DFT results

## NH4CdBr3 (Pnma)
r2SCAN+rVV10 results
Br 4p PDOS per atom integrated over occupied states: 5.7
VBM-referenced center of mass of the occupied Br 4p partial DOS: -1.23 eV

## PuLaNa2Se4 (P2/m)
r2SCAN+rVV10 results
Se 4p PDOS per atom integrated over occupied states: 4.8
VBM-referenced center of mass of the occupied Se 4p partial DOS: -2.19 eV

## Cu3SrSi (Imma)
r2SCAN results
Cu 3d PDOS per atom integrated over occupied states: 9.8
copper 3d band centre (filled states only, Fermi level at zero): -3.43 eV
Si 3p PDOS per atom integrated over occupied states: 3.8
silicon 3p band centre (filled states only, Fermi level at zero): -3.35 eV

## Ra2LaTaO6 (C2/m)
r2SCAN results
O 2p PDOS per atom integrated over occupied states: 5.0
VBM-referenced center of mass of the occupied O 2p partial DOS: -1.48 eV

## Y3Te2S2 (C2/m)
r2SCAN+rVV10 results
Y 4d PDOS per atom integrated over occupied states: 2.0
Te 5s PDOS per atom integrated over occupied states: 1.7
tellurium 5s band centre (filled states only, Fermi level at zero): -11.67 eV
Te 5p PDOS per atom integrated over occupied states: 4.5
tellurium 5p band centre (filled states only, Fermi level at zero): -3.16 eV
S 3p PDOS per atom integrated over occupied states: 4.7

## C10H16O5 (P1)
r2SCAN+rVV10 results
C 2p PDOS per atom integrated over occupied states: 2.7
VBM-referenced center of mass of the occupied C 2p partial DOS: -4.63 eV
H 1s PDOS per atom integrated over occupied states: 0.7
VBM-referenced center of mass of the occupied H 1s partial DOS: -4.73 eV
O 2p PDOS per atom integrated over occupied states: 4.5
VBM-referenced center of mass of the occupied O 2p partial DOS: -3.31 eV

## ZnCu3Nb2 (P63/mmc)
r2SCAN results
Nb 4d PDOS per atom integrated over occupied states: 4.5
niobium 4d band centre (filled states only, Fermi level at zero): -2.04 eV
Cu 3d PDOS per atom integrated over occupied states: 9.7
copper 3d band centre (filled states only, Fermi level at zero): -3.35 eV
Zn 3d PDOS per atom integrated over occupied states: 9.9
zinc 3d band centre (filled states only, Fermi level at zero): -7.39 eV

## C9H7BrN2O4 (P21)
r2SCAN+rVV10 results
N 2p PDOS per atom integrated over occupied states: 2.8
VBM-referenced center of mass of the occupied N 2p partial DOS: -7.26 eV
Br 4p PDOS per atom integrated over occupied states: 5.0
VBM-referenced center of mass of the occupied Br 4p partial DOS: -2.53 eV